DFT results

Within r²SCAN, In4Au3Ba2Ge (No. 115) is found to have a V/N of 26.4 Å^3/atom.